Computed values

Within r2SCAN with spin–orbit coupling, conduction electrons in AgC2O2 [P2_1/c] is found to have a Seebeck coefficient (1e+18 cm⁻³ doping, 600 K) of -517 μV K⁻¹, a Seebeck coefficient (1e+19 cm⁻³ doping, 600 K) of -320 μV K⁻¹ and a Seebeck coefficient (1e+20 cm⁻³ doping, 600 K) of -142 μV K⁻¹.
Within r2SCAN+rVV10 shifted to the HSE06 gap, Ca6Bi3P [C2/m] is found to have a 589 nm refractive index along an indicatrix axis inclined at 19° to a of 3.59, an index of refraction for b-polarized light (589 nm) of 3.74 and a refractive index (589 nm, 14° from c) of 4.06.
Conduction electrons in CaAgInF6 [P4_2nm] was studied in r2SCAN with spin–orbit coupling, where its Seebeck coefficient (1e+18 cm⁻³ doping, 300 K) equals -418 μV K⁻¹, its Seebeck coefficient (1e+19 cm⁻³ doping, 300 K) equals -226 μV K⁻¹ and its Seebeck coefficient (1e+20 cm⁻³ doping, 300 K) equals -75 μV K⁻¹.
Within PBEsol, Cs2PbZn2Se3S [Cm] is found to have a mean atomic volume of 28.9 A^3/atom.